Simulation summary

## LuRu3C in Pm-3m
r2SCAN results
conventional cell volume: 69.20 Å³
number of atoms in the cell: 5

## ScMg2 in Cmcm
r2SCAN results
conventional cell volume: 278.5 Å³
number of atoms in the cell: 12

## W2V2CN3 in Pm
r2SCAN results
conventional cell volume: 76.51 Å³
number of formula units Z: 1
volume per atom: 9.563 Å³

## AgIn2AlF6 in Fm-3m
HSE06 results
conventional cell volume: 630.9 Å³
number of formula units Z: 4

## HfIrAg in Cmcm
HSE06 results
conventional cell volume (Z = 4): 212.2 Å³

## SrCaTiO4 in P4/nmm
r2SCAN results
conventional cell volume (Z = 2): 181.6 Å³

## GaTeI in Pnnm
r²SCAN+D4 results
conventional cell volume: 425.8 Å³
number of atoms in the cell: 12

## Sr3SnTi2O9 in Cmmm
MACE-MPA-0 (machine-learned potential) results
conventional cell volume (Z = 2): 382.5 Å³
volume per atom: 12.75 Å³